Simulation summary

crystal; symmetry; case; theory; remark; result
iron pyroborate (Fe₂B₂O₅); No. 2; -; PBE0; -; volume 10.1 Å³ per atom
RbMnAuCl₆ (rubidium manganese gold chloride); No. 5; -; r2SCAN+U+rVV10; -; electron effective mass 4.60 electron masses
Ag2Sn3Se6; C2/m; -; DFT (r2SCAN); -; "field gradient Vzz (Ag) 0.44 ×10²¹ V/m²; field gradient's asymmetry (Ag) 0.78"
CaYSc₂S₄ (calcium yttrium scandium sulfide); No. 10; -; DFT (r2SCAN); -; "unscreened plasma energy of free electrons 4.78 eV; least unscreened plasma energy over polarisations 4.59 eV; lowest plasmon 2.54 eV; width of clear window above plasmon 0.00 eV; plasmonic quality −ε1/ε2 at 633 nm 1.8; sunlight absorbed by an opaque piece 36 %"
TiFeAl intermetallic; No. 74; -; DFT (r2SCAN); -; formation energy -0.34 eV per atom
Ag4Hg3Sn2Se9; P1; -; r2SCAN+rVV10; -; "shear modulus 9.9 GPa; Young's modulus 27.2 GPa; Poisson ratio 0.37; density 6.79 g/cm³; hydrostatic bulk modulus 33.8 GPa; universal anisotropy index 2.0"
Ag2BiAlSe4; Pmn21; -; r2SCAN+rVV10; -; "mean Bader basin volume (Ag) 23.3 Å³; mean Bader basin volume (Bi) 28.5 Å³; mean Bader basin volume (Al) 6.3 Å³; mean Bader basin volume (Se) 33.3 Å³"
I4/mmm Bi2O2Te(103) on Pm-3m BaSnO3(110); -; -; r2SCAN+rVV10 with HSE06 band edges; -; "valence offset (film less substrate) 2.22 eV; conduction offset (film less substrate) -0.161 eV"
SrRbGeCl₅; No. 15; -; r2SCAN+rVV10; -; formation energy -1.97 eV per atom
CuMgZnF₆ (copper magnesium zinc fluoride); No. 102; (001)-oriented surface, terminated by CuF₂ over MgF₂, from the bulk band edges; hybrid DFT (HSE06); -; surface ionization energy 7.70 eV
CaIn₂Sb₂ (calcium indium antimonide); No. 194; -; r2SCAN+rVV10; -; states at the Fermi level 0.033 per eV per atom
RbPtO₂ (rubidium platinum oxide); No. 63; -; DFT (r2SCAN); -; bulk modulus 33 GPa
Gd₅Fe₂B₆ (gadolinium iron boride); No. 166; (0001)-oriented surface, terminated by a half layer of Gd over 2 Gd; DFT (r2SCAN); -; outer atoms move out from slab middle (Gd) -0.21 Å
YSc₂Se (yttrium scandium selenide); No. 63; -; DFT (r2SCAN); -; "log moment slope with log volume -0.11; hydrostatic bulk modulus 68.4 GPa"
Ti₂WGe₆ (titanium tungsten germanide); No. 21; -; DFT (r2SCAN); -; resistivity times mean free path along worst axis 23.5 ×10⁻¹⁶ Ω m²
Sr2IrO3; Immm; -; DFT (r2SCAN); -; "reflectance (450 nm) 21 %; reflectance (550 nm) 42 %; reflectance (633 nm) 45 %; reflectance (650 nm) 45 %"
NaGaNbP₃O₁₂; No. 161; -; DFT (r2SCAN); -; "electron mass (in the ab plane) 6.0 m_e; electron mass (along c) 5.7 m_e"
KBeTiS3; Cmcm; -; DFT (r2SCAN); -; spin polarisation of current 100 %
Rb₂PbO₃ (rubidium lead oxide); No. 62; small electron polaron; DFT (r2SCAN); no self-trapped carrier was found; trapping energy 0.00 eV
Fe₂NiSi (iron nickel silicide); No. 139; -; DFT (r2SCAN); -; "site moments (Fe) 2.53 μB; site moments (Ni) 0.39 μB; site moments (Si) -0.11 μB"
W₂MoTe₆ (tungsten molybdenum telluride); No. 12; -; SCAN; doubtful: it includes the strain energy of another functional's geometry; formation energy -0.02 eV per atom
Be₄Ba₃Si₄B₄O₂₁; No. 4; -; r2SCAN, of the electrons alone, at long wavelengths; -; "refractive index 1.729; birefringence 0.009"
LaCu₂ intermetallic; No. 191; -; DFT (r2SCAN); -; "thermal pressure at 300 K (a) 3.1 MPa/K; thermal pressure at 300 K (b) 3.1 MPa/K; thermal pressure at 300 K (c) 2.1 MPa/K"
ZnInAlSe4; I-4; at 600 K; r2SCAN+rVV10; -; "median free path (heat carriers) 43 nm; median speed (heat carriers) 2.1 km/s; median lifetime (heat carriers) 20 ps"
CsUF5; Imma; -; r2SCAN+U; -; "mean Bader basin volume (Cs) 37.2 Å³; mean Bader basin volume (U) 17.9 Å³; mean Bader basin volume (F) 18.5 Å³"
Cs₄CrS₄ (cesium chromium sulfide); No. 137; -; r2SCAN+rVV10; -; "quadrupole coupling size (Cr) 4.34 MHz; highest NQR line (Cr) 2.17 MHz; field gradient Vzz (S) 5.05 ×10²¹ V/m²; field gradient's asymmetry (S) 0.23; quadrupole coupling size (S) 8.47 MHz; highest NQR line (S) 4.27 MHz"
In₂GaN₃ (indium gallium nitride); No. 115; -; DFT (LDA); doubtful: it includes the strain energy of another functional's geometry; formation energy -0.35 eV per atom
Cs₃RbV₂Br₉ (cesium rubidium vanadium bromide); No. 12; -; r2SCAN+U+rVV10; -; "energy above hull 73 meV/atom; density 4.14 g/cm³"
C₆H₅IN₂; No. 2; -; r2SCAN+D4; -; formation energy -0.02 eV per atom
Ba₃Zn₉Ga₂ intermetallic; No. 71; -; DFT (r2SCAN); -; "interband ε2 (0.5 eV) 93; interband ε2 (0.75 eV) 55; interband ε2 (1 eV) 38; interband ε2 (1.25 eV) 26; interband ε2 (1.5 eV) 24; interband ε2 (2 eV) 17"
FeNi5Pt6; Immm; -; DFT (r2SCAN); -; "states at Fermi level with spin-orbit coupling 0.92 per eV per atom; cohesive energy with spin-orbit coupling 5.04 eV/atom"
AlGaAs₂(110)/Al interface; -; -; DFT (r2SCAN); -; interface energy 0.97 J/m²